Simulation summary

La₃SbO (111) surface in Pm-3m; r2SCAN+rVV10; surface energy 1.0 J/m²
PtMg₂SrSi in I4mm; r2SCAN; shear modulus 31.7 GPa; Young's modulus 81.7 GPa; Poisson ratio 0.29; density 5.39 g/cm³; hydrostatic bulk modulus 64.1 GPa; universal anisotropy index 0.20
VTi₆Sb₂ in P-62m; r2SCAN; shear modulus 45.5 GPa; Young's modulus 120 GPa; Poisson ratio 0.32; density 5.97 g/cm³; hydrostatic bulk modulus 113 GPa; universal anisotropy index 0.86
MgCuZn in Imma; MACE-MPA-0 (machine-learned potential); volume 15 Å³ per atom
Al₅Ag in Pmmm; EAM (force field) (remark: without LO-TO splitting); highest zone-center phonon frequency 281 cm⁻¹
WRe2B in Cmcm; r2SCAN; density 18.71 g/cm³; cohesive energy 7.56 eV/atom; states at Fermi level 0.432 per eV per atom
Ti₂SiN in P6₃/mmc; PBEsol; net magnetic moment 0.0 μB per atom
Ag2HgGeTe2Se2 in C2, holes; HSE06 + SOC; highest power factor over relaxation time (with a coefficient of at least 100 microvolt per K, 300 K) 4.6 ×10¹⁰ W/(m K² s); highest power factor over relaxation time (with a coefficient of at least 100 microvolt per K, 600 K) 28 ×10¹⁰ W/(m K² s)